DFT results

We ran B3LYP, of the electrons alone, at long wavelengths on SrGe3Se4 (space group R3m, No. 160) and found that its refractive index anisotropy (Δn) is 0.033 and its n is 2.546.